Calculated properties

Be1 Cd3 S4 (No. 215), substitutional fluorine on the sulfur site (FS) by r2SCAN with HSE06 band edges => (-1/+1) transition level above the valence band 1.75 eV, (-1/+1) transition level below the conduction band 1.01 eV
Mg1 N2 Zr1 (No. 141), hydrogen at an interstitial site (Hᵢ) by DD-RSH-CAM => (0/+1) donor level above the valence band 1.75 eV, (0/+1) donor level below the conduction band 0.00 eV
InAl2P3 (Cc), O on P's site, site 4a at 0.14 0.09 0.39 by r2SCAN with HSE06 band edges (remark: further charges may be stable) => (-1/+1) transition level above the valence band 1.32 eV, (-1/+1) transition level below the conduction band 1.00 eV
Ag2 O7 W2 (No. 2), substitutional sulfur on the oxygen site (SO), 2i site at (0.17, 0.51, 0.7) by r2SCAN with HSE06 band edges => (+1/+2) double donor level above the valence band 0.37 eV, (+1/+2) double donor level below the conduction band 2.48 eV, (0/+1) donor level above the valence band 0.45 eV, (0/+1) donor level below the conduction band 2.41 eV
Na5Pr4Si4O16F (I-4), Cl on O's site, site 8g at 0.11 0.38 0.03 by hybrid DFT (HSE06) (remark: 4f levels left out) => (-1/+1) transition level above the valence band 5.10 eV, (-1/+1) transition level below the conduction band 1.14 eV
amorphous La₂O₃, nitrogen at an interstitial site (Nᵢ), mean of the individual site values by hybrid DFT (HSE06) (remark: this method failed its lab check; a learned potential made the glass) => (-3/-2) triple acceptor level above the valence band 2.42 eV, (-3/-2) triple acceptor level below the conduction band 2.37 eV, (-1/+1) transition level above the valence band 2.23 eV, (-1/+1) transition level below the conduction band 2.55 eV, (-3/-1) transition level above the valence band 2.78 eV, (-3/-1) transition level below the conduction band 2.00 eV
brannerite-type ZnV₂O₆, substitutional chlorine on the oxygen site (Cl_O), 4i site at (0.35, 0, 0.89) by r2SCAN with HSE06 band edges => (0/+1) donor level above the valence band 2.41 eV, (0/+1) donor level below the conduction band 1.40 eV
C₁₇H₁₅CdNO₆ (No. 15), vacancy on the hydrogen sublattice (VH), 8f (0.14, 0.41, 0.91) by r2SCAN+rVV10 with HSE06 band edges => (0/+1) donor level above the valence band 1.60 eV, (0/+1) donor level below the conduction band 2.67 eV
BiRhS (P213), F on S's site by hybrid DFT (HSE06) (remark: further charges may be stable) => (0/+1) donor level above the valence band 0.94 eV, (0/+1) donor level below the conduction band 0.00 eV
C₈H₄F₃N (No. 14), vacancy on the hydrogen sublattice (VH), reduced coordinates (0.1, 0.15, 0.89), position 4e by hybrid DFT (HSE06) => (0/+1) donor level above the valence band 2.49 eV, (0/+1) donor level below the conduction band 2.28 eV, (-1/0) acceptor level above the valence band 4.56 eV, (-1/0) acceptor level below the conduction band 0.21 eV
2H-MoS2 (P63/mmc), Cl on S's site next to P on S's site by hybrid DFT (HSE06) => (-1/0) acceptor level above the valence band 1.38 eV, (-1/0) acceptor level below the conduction band 0.06 eV
F1 O1 Sm1 (No. 166), vacancy on the oxygen sublattice (VO) by DD-RSH-CAM (remark: further charges may be stable; 4f levels left out) => (+1/+2) double donor level above the valence band 5.32 eV, (+1/+2) double donor level below the conduction band 2.67 eV, (0/+1) donor level above the valence band 5.77 eV, (0/+1) donor level below the conduction band 2.23 eV, (-1/0) acceptor level above the valence band 6.80 eV, (-1/0) acceptor level below the conduction band 1.20 eV